Simulation summary

- AgCuIn2S2Te2 (space group #5): r2SCAN+D4 cell volume 429.3 Å³, number of atoms in the cell 16, volume per atom 26.83 Å³